First-principles data

Crystal  Symmetry  Method  Result
CsAlBiH  P3m1  WC  unit cell volume (4 atoms) 117.4 Å³
Sc3RhSi3  C2/m  DFT-r2SCAN  unit cell volume 485.8 Å³; number of atoms in the cell 28